Computed values

ordered MnSe$_{0.8}$S$_{0.2}$ (space group R$\bar{3}$m) was studied in r2SCAN+rVV10, where its largest principal effective mass of holes equals 1.00 m0, its energy separation between the highest and second-highest valence bands at the VBM k-point equals 0.00 eV, its closest approach in energy of the next band to the lowest conduction band in the vicinity of the CBM equals 0.00 eV and its minimum splitting between the top two valence bands near the VBM equals 0.00 eV.
Within r2SCAN+rVV10, lithium silver nitride (Li10AgN3) (space group No. 187) is found to have a formation enthalpy of -0.39 eV atom⁻¹.
Within DFT-r2SCAN, MnFeCo$_2$ (space group P4/mmm) is found to have a volume per atom of 11.5 A^3/atom.
ThRu2SiC (space group Cmcm) was studied in DFT-r2SCAN, where its mass per unit volume equals 9.97 g cm⁻³, its decomposition energy (negative if stable) equals -26 meV per atom, its energy of cohesion equals 6.84 eV atom⁻¹ and its electronic density of states at the Fermi level N(E$_F$) equals 0.37 per eV per atom.